Computed values

Task: estimate the r2SCAN+rVV10 result for Na₃Nd₂SmTe₆ (#12).
Answer: conventional cell volume (24 atoms) 781.9 Å³

Q: What does r2SCAN+rVV10 give for CaYCuTe2Se (Cmcm)?
A: The conventional cell volume (24 atoms) is 621.6 Å³.

Q: What does LDA give for Sn5SSe3Te (R3m)?
A: The conventional cell volume (hexagonal axes) is 798.2 Å³, the number of atoms in the cell is 30 and the volume per atom is 26.61 Å³.

Task: estimate the PET-OMat-S (machine-learned potential) result for Ba₄SnTe₃S₁₂ (#6).
Answer: conventional cell volume 581.5 Å³ and number of formula units Z 1

Task: estimate the PET-OMat-S (machine-learned potential) result for Ni2Ag3Cu11 (P3m1).
Answer: conventional cell volume 206.3 Å³ and number of atoms in the cell 16

Q: What does rev-vdW-DF2 give for ZrTi₂NbN₄ (#10)?
A: The conventional cell volume (8 atoms) is 84.04 Å³.

Task: estimate the r2SCAN result for TaMo7N12 (Cm).
Answer: conventional cell volume (Z = 2) 404.8 Å³ and volume per atom 10.12 Å³

Q: What does r2SCAN give for ScZrPSe (R3m)?
A: The conventional cell volume (hexagonal axes, 12 atoms) is 236.5 Å³.

Q: What does r2SCAN give for Hf₈Ti₂₄CuC₂₀S₁₆ (#164)?
A: The conventional cell volume (69 atoms) is 905.3 Å³.

Task: estimate the MACE-MPA-0 (machine-learned potential) result for zinc aluminate spinel.
Answer: conventional cell volume (56 atoms) 547.0 Å³

Q: What does SOGGA11 give for V₂CrMn (#225)?
A: The conventional cell volume is 204.7 Å³ and the number of atoms in the cell is 16.

Task: estimate the HISS result for MgIn2Se4 (I-42m).
Answer: conventional cell volume 397.3 Å³, number of formula units Z 2 and volume per atom 28.38 Å³

Q: What does HSE06+D3(BJ) give for lithium fluorosulfate (#12)?
A: The conventional cell volume (24 atoms) is 301.5 Å³.

Q: What does r2SCAN+rVV10 give for lithium tungsten oxide(IV)?
A: The conventional cell volume is 276.1 Å³, the number of atoms in the cell is 28 and the volume per atom is 9.860 Å³.

Q: What does SCAN give for B20 cobalt monosilicide?
A: The conventional cell volume (8 atoms) is 83.19 Å³.

Task: estimate the PBE result for stishovite (silicon dioxide).
Answer: conventional cell volume 48.28 Å³ and number of atoms in the cell 6

Q: What does HSE06 give for SrIrO3 (Imma)?
A: The conventional cell volume is 242.9 Å³ and the number of atoms in the cell is 20.

Q: What does PBEsol give for MgCuAs (Pnma)?
A: The conventional cell volume (Z = 8) is 386.4 Å³.

Q: What does HSE06 give for V₂MoGe₂ (#127)?
A: The conventional cell volume is 141.4 Å³, the number of atoms in the cell is 10 and the volume per atom is 14.14 Å³.

Q: What does PET-OMat (a learned potential that was trained on PBE), at its own relaxed structure and not DFT's give for Sc₂Co (#140)?
A: The conventional cell volume is 224.5 Å³ and the number of formula units Z is 4.

Q: What does SevenNet-0 (machine-learned potential) give for ZrAuCu₃Ni (#160)?
A: The conventional cell volume (hexagonal axes) is 252.1 Å³ and the number of formula units Z is 3.

Task: estimate the Stillinger-Weber (force field) result for Cd₃ZnTeSSe₂ (#8).
Answer: conventional cell volume 433.8 Å³, number of formula units Z 2 and volume per atom 27.11 Å³

Task: estimate the PBEsol result for pyrochlore yttrium iridate.
Answer: conventional cell volume (Z = 8) 1033 Å³

Q: What does PET-OMat-S (machine-learned potential) give for WHf₃O₈ (#71)?
A: The conventional cell volume (24 atoms) is 303.5 Å³.